Computed values

ZnCdSeTe [I2$_1$2$_1$2$_1$, no. 24], pressurized to 4 GPa by Stillinger-Weber (force field) → lowest optical phonon at the zone centre (negative if imaginary) 93.05 cm⁻¹
TlBiF$_6$ [R$\bar{3}$, no. 148], +2.4% (10$\bar{1}$0) biaxial strain, out-of-plane dimension fixed by r2SCAN meta-GGA → lowest optical phonon at the zone centre (negative if imaginary) 62.13 cm⁻¹, mean electronic relative permittivity 2.869, long-wavelength refractive index (mean over directions) 1.694
Al$_2$InNAs$_2$ [Imm2, no. 44], -0.75% equibiaxial strain in (100) by DFT (PBEsol) → lowest optical phonon at the zone centre (negative if imaginary) 91.81 cm⁻¹
Rb3TeF [Pm-3m], +3% biaxial strain in the (001) plane by HSE06 hybrid DFT → lowest optical phonon at the zone centre (negative if imaginary) 38.70 cm⁻¹
scandium(III) selenide (Sc$_2$Se$_3$) [Pnma, no. 62] by SevenNet-l3i5 (machine-learned potential) → lowest optical phonon at the zone centre (negative if imaginary) 43.94 cm⁻¹
Bi$_2$S$_2$Te [C2/m, no. 12], uniaxial [100] strain of +0.75% by rev-vdW-DF2 → lowest optical phonon at the zone centre (negative if imaginary) 46.23 cm⁻¹
Pt$_2$Ta [Cmcm, no. 63] by HSE06 hybrid DFT → lowest optical phonon at the zone centre (negative if imaginary) 49.26 cm⁻¹
Al$_3$Ti$_4$ [P6/mmm, no. 191], +3% shear deformation between [1$\bar{1}$00] and [0001] by r2SCAN meta-GGA → lowest optical phonon at the zone centre (negative if imaginary) 165.6 cm⁻¹
Ga$_2$GeSe [I$\bar{4}$2d, no. 122], pressurized to 4 GPa by HSE06 hybrid DFT → lowest optical phonon at the zone centre (negative if imaginary) 63.63 cm⁻¹
Zn$_2$BeMgTe$_4$ [R3m, no. 160] by DFT (PBEsol) → lowest optical phonon at the zone centre (negative if imaginary) 31.59 cm⁻¹, mean electronic relative permittivity 7.765, long-wavelength refractive index (mean over directions) 2.787
Ga$_3$InP$_3$As [Amm2, no. 38], uniaxial [001] strain of -0.5% by r2SCAN meta-GGA → lowest optical phonon at the zone centre (negative if imaginary) 61.89 cm⁻¹
MgB2GeN4 [I-42m] by r2SCAN meta-GGA → lowest optical phonon at the zone centre (negative if imaginary) 322.3 cm⁻¹, mean electronic relative permittivity 5.022, long-wavelength refractive index (mean over directions) 2.241, birefringence (extraordinary less ordinary index) 0.096